{"formula": "sodium bismuth plutonium sulfide (Na3Bi2PuS6)", "sg": "C2/m", "xc": "r2SCAN", "volume [Å^3/atom]": 23.9}
{"formula": "monoclinic WO3", "sg": "P21/c", "xc": "r²SCAN+U", "bulk modulus [GPa]": 41, "experiment": "bulk modulus = 27 GPa"}